compound, space group, system, theory, remark, result, measured
Pd2Ta5, #139, "+2.4% biaxial strain parallel to (001), zero out-of-plane strain", DFT (r2SCAN), -, lowest optical phonon at the zone centre (negative if imaginary) 61.15 cm⁻¹, -
HgLiRbSe2, #119, -, DFT (PBEsol), -, lowest optical phonon at the zone centre (negative if imaginary) 49.74 cm⁻¹, -
Co3NiB2, #42, -, PET-OMat-S (machine-learned potential), -, lowest optical phonon at the zone centre (negative if imaginary) 149.0 cm⁻¹, -
Al4AsBi3, #25, -, DFT (LDA), -, lowest optical phonon at the zone centre (negative if imaginary) 41.84 cm⁻¹, -
ilmenite-type sodium manganese trichloride, -, "+3% biaxial strain parallel to (11-20), zero out-of-plane strain", hybrid DFT (HSE06), -, lowest optical phonon at the zone centre (negative if imaginary) 78.70 cm⁻¹, -
In2Mg6La, #123, in the SrMg6In2 lattice, hybrid DFT (HSE06), -, lowest optical phonon at the zone centre (negative if imaginary) 56.67 cm⁻¹, -
Ge2N2O, #36, -, DFT (PBEsol), -, lowest optical phonon at the zone centre (negative if imaginary) 136.3 cm⁻¹; mean electronic relative permittivity 4.158; long-wavelength refractive index (mean over directions) 2.039, "Ge2N2O (phase not stated): refractive index 1.8 (film, GeO2 layer nitrided by long ammonia anneal)"
Ti2ZrSe6, #164, -1.2% uniaxial strain parallel to [1-100], r2SCAN+D3(BJ), -, lowest optical phonon at the zone centre (negative if imaginary) 23.84 cm⁻¹, -
Y6BiO12, R-3, -2.4% uniaxial strain along [0001], MACE-MPA-0 (machine-learned potential), -, lowest optical phonon at the zone centre (negative if imaginary) 108.8 cm⁻¹, -
CaRbSbCl6, #149, -, MACE-MPA-0+D3(BJ) (machine-learned potential), -, lowest optical phonon at the zone centre (negative if imaginary) 18.98 cm⁻¹, -
Zn4KSb3, #123, -, DFT (PBEsol), -, lowest optical phonon at the zone centre (negative if imaginary) -47.70 cm⁻¹, -
FeTaF6, Fm-3m, "+2% uniaxial strain along [001], other dimensions held", DFT (r2SCAN), "doubtful: the run may have ended in a false, metastable or unconverged electronic or spin state", lowest optical phonon at the zone centre (negative if imaginary) -517.4 cm⁻¹, -
L12 Ni3Sn, Pm-3m, -, WC, -, lowest optical phonon at the zone centre (negative if imaginary) 174.9 cm⁻¹, -
Ni6HfSb, #123, -, SevenNet-l3i5 (machine-learned potential), -, lowest optical phonon at the zone centre (negative if imaginary) 97.77 cm⁻¹, -
Pb5C2Ge3, #8, -, DFT (r2SCAN), -, lowest optical phonon at the zone centre (negative if imaginary) 33.43 cm⁻¹, -
CuAgLaSr, #216, -, PET-OMat-S (machine-learned potential), -, lowest optical phonon at the zone centre (negative if imaginary) 60.28 cm⁻¹, -
InTlCs2I4, #10, -, hybrid DFT (HSE06), -, lowest optical phonon at the zone centre (negative if imaginary) 15.28 cm⁻¹, -
SnTaNbO6, Cm, -0.5% biaxial strain in the (001) plane, DFT (r2SCAN), -, lowest optical phonon at the zone centre (negative if imaginary) -59.61 cm⁻¹, -
TlGaFe6, #123, -, PET-OMat-S (machine-learned potential), -, lowest optical phonon at the zone centre (negative if imaginary) 93.52 cm⁻¹, -
Li2RbAs, #166, -, DFT (PBEsol), -, lowest optical phonon at the zone centre (negative if imaginary) 44.56 cm⁻¹; mean lattice thermal conductivity at 300 K 1.875 W/(m K); lattice thermal conductivity across the c axis at 300 K 2.462 W/(m K); lattice thermal conductivity along the c axis at 300 K 0.703 W/(m K); mean lattice thermal conductivity at 300 K with a single isotope of each element 1.903 W/(m K), -
AlZnAsO, #29, -, SevenNet-l3i5 (machine-learned potential), -, lowest optical phonon at the zone centre (negative if imaginary) 67.67 cm⁻¹, -
1T-palladium diselenide, -, +1% uniaxial strain parallel to [0001], DFT (r2SCAN), -, lowest optical phonon at the zone centre (negative if imaginary) 137.7 cm⁻¹, -
In3NaP2S2, #115, -, DFT (r2SCAN), -, lowest optical phonon at the zone centre (negative if imaginary) 49.12 cm⁻¹, -
Zn3MgS2Se2, #160, +1% axial strain along [0001] at fixed cross-section, DFT (r2SCAN), -, lowest optical phonon at the zone centre (negative if imaginary) 46.51 cm⁻¹; mean electronic relative permittivity 5.370; long-wavelength refractive index (mean over directions) 2.317; birefringence (extraordinary less ordinary index) -0.006, -